First-principles data

| formula | symmetry | system | theory | result |
|---|---|---|---|---|
| rhombohedral CoSn(BO3)2 | R-3, no. 148 | absolute temperature 600 K | r²SCAN+U | κL,a 7.8 W/m·K; phonon thermal conductivity along b 7.8 W/m·K; phonon thermal conductivity parallel to c 5.9 W/m·K |
| monoclinic AgGeSiP3 | Cm, no. 8 | absolute temperature 300 K | r²SCAN | lattice thermal conductivity κL 11 W/m·K; κ_lat without phonon-isotope scattering 11 W/m·K; phonon thermal conductivity for a grain size of 100 nm 4.5 W/m·K; phonon thermal diffusivity Dph 6.0 mm²/s; constant-volume heat capacity 1.78 MJ/(m³ K); heat-capacity-weighted anharmonic phonon linewidth as a percentage of frequency 1.1 |
| hexagonal SrAgAs | P63/mmc, no. 194 | absolute temperature 300 K | r²SCAN | κL,a 2.7 W/m·K; phonon thermal conductivity along b 2.7 W/m·K; phonon thermal conductivity parallel to c 2.1 W/m·K |
| monoclinic NaAsS2 | P21/c, no. 14 | absolute temperature 300 K | r²SCAN | lattice thermal conductivity κL 2.0 W/m·K; κ_lat without phonon-isotope scattering 2.0 W/m·K; phonon thermal conductivity for a grain size of 100 nm 1.6 W/m·K; phonon thermal diffusivity Dph 1.2 mm²/s; constant-volume heat capacity 1.61 MJ/(m³ K); heat-capacity-weighted anharmonic phonon linewidth as a percentage of frequency 3.2 |
| ZrCuSiAs-type LaZnAsO | P4/nmm | at 600 K | r²SCAN | κL,a 3.7 W/m·K; phonon thermal conductivity along b 3.7 W/m·K; phonon thermal conductivity parallel to c 1.6 W/m·K |
| tetragonal CaB2C2 | I4/mcm, no. 140 | absolute temperature 300 K | r²SCAN | κL,a 45 W/m·K; phonon thermal conductivity along b 45 W/m·K; phonon thermal conductivity parallel to c 14 W/m·K |
| monoclinic VSb2Se4 | C2/m, no. 12 | absolute temperature 600 K | r²SCAN+rVV10 | lattice thermal conductivity κL 1.0 W/m·K; κ_lat without phonon-isotope scattering 1.0 W/m·K; phonon thermal conductivity for a grain size of 100 nm 0.92 W/m·K; phonon thermal diffusivity Dph 0.66 mm²/s; constant-volume heat capacity 1.57 MJ/(m³ K); heat-capacity-weighted anharmonic phonon linewidth as a percentage of frequency 4.5 |
| monoclinic PbO2 | C2/m, no. 12 | absolute temperature 600 K | r²SCAN | lattice thermal conductivity κL 4.0 W/m·K; κ_lat without phonon-isotope scattering 4.0 W/m·K; phonon thermal conductivity for a grain size of 100 nm 3.2 W/m·K; phonon thermal diffusivity Dph 1.5 mm²/s; constant-volume heat capacity 2.67 MJ/(m³ K); heat-capacity-weighted anharmonic phonon linewidth as a percentage of frequency 4.0 |